NaAg2HCl4 (space group No. 42) by DFT (r2SCAN) → unit-cell volume (Z = 4) 689.3 Å³
Ti2Ni3 (space group No. 63) by DFT (r2SCAN) → conventional cell volume (Z = 4) 252.2 Å³
WMo2Si6 (space group C222) by DFT (PBE) → volume of the unit cell 244.7 Å³, number of formula units Z 2
Ba (space group Im-3m) by CHGNet 0.3.0 (machine-learned potential) → unit-cell volume (2 atoms) 127.5 Å³, volume per atom 63.73 Å³
antifluorite dilithium telluride by DFT (PBEsol) → cell volume V (Z = 4) 268.0 Å³, volume per atom 22.33 Å³
Ti4GeN2 (space group P63/mmc) by DFT (r2SCAN) → cell volume V (Z = 2) 176.8 Å³
ScBiSe (space group No. 129) by PET-OMAD-S (machine-learned potential) → volume of the unit cell (6 atoms) 146.9 Å³
RbPtNpS3 (space group No. 63) by r2SCAN+rVV10 → unit cell volume (24 atoms) 580.6 Å³
CdZn5Se3S3 (space group No. 25) by hybrid DFT (HSE06) → cell volume (Z = 1) 268.1 Å³
WReS3Se (space group No. 156) by PBE+D3(BJ) → volume of the unit cell (12 atoms) 211.8 Å³
Sr3PSb (space group No. 59) by PET-OMAD-S (machine-learned potential) → cell volume (10 atoms) 330.9 Å³
Na4H3I (space group No. 221) by DFT (PBE) → cell volume 184.7 Å³, number of formula units Z 1
Ca2SeS (space group No. 123) by DFT (PBE) → conventional cell volume 100.7 Å³, number of formula units Z 1, volume per atom 25.17 Å³
YPt3Ge (space group P4mm) by GAM → unit-cell volume 99.28 Å³, number of atoms in the cell 5
Tb5S7 (space group No. 12) by DFT (r2SCAN) → unit cell volume 554.4 Å³, number of formula units Z 2
La5Si3 (space group I4/mcm) by PBE0 → volume of the conventional unit cell (32 atoms) 896.6 Å³
RbKTc2O8 (space group No. 82) by SevenNet-l3i5 (machine-learned potential) → unit cell volume 463.3 Å³, number of formula units Z 2
Al2B2P2O11 (space group Imm2) by DFT (r2SCAN) → unit-cell volume 665.4 Å³, number of atoms in the cell 34, volume per atom 19.57 Å³
CdTeI6 (space group No. 146) by r2SCAN+rVV10 → unit cell volume (hexagonal axes, Z = 3) 947.8 Å³, volume per atom 39.49 Å³
TaFe2 (space group No. 227) by SevenNet-0 (machine-learned potential) → conventional cell volume 312.5 Å³, number of formula units Z 8
InAlAsSb (space group Pmm2) by PET-MAD-S 1.6 (machine-learned potential) → cell volume 114.8 Å³, number of atoms in the cell 4
Ge4Te5 (space group No. 164) by r2SCAN+rVV10 → unit cell volume 245.1 Å³, number of atoms in the cell 9
Y2NAs (space group P3m1) by DFT (PBEsol) → volume of the unit cell (4 atoms) 96.02 Å³
V3Al (space group No. 225) by DFT (r2SCAN) → cell volume (Z = 4) 227.4 Å³
ScNiAl3 (space group No. 62) by DFT (r2SCAN) → cell volume V (20 atoms) 322.8 Å³
rock-salt YSe (space group Fm-3m) by DFT (PBE) → unit-cell volume (8 atoms) 191.9 Å³
MoCd4 (space group Im-3m) by MACE-MPA-0 (machine-learned potential) → unit cell volume (10 atoms) 272.3 Å³
rocksalt scandium monophosphide (space group No. 225) by DFT (PBE) → volume of the unit cell (8 atoms) 149.9 Å³
CuAlSnS4 (space group No. 82) by DFT (PBEsol) → volume of the unit cell (Z = 2) 297.3 Å³
fcc gold by DFT (r2SCAN) → cell volume V (4 atoms) 70.29 Å³
KZnAs (space group P63/mmc) by DFT (r2SCAN) → unit cell volume 157.3 Å³, number of atoms in the cell 6, volume per atom 26.22 Å³
Cd4TeSe3 (space group No. 215) by DFT (PBE) → cell volume V 250.9 Å³, number of formula units Z 1, volume per atom 31.36 Å³